DFT results

1. Ca2Pd2Au (space group Immm): r2SCAN meta-GGA ρλ product along the least favorable axis 24.4 ×10⁻¹⁶ Ω m²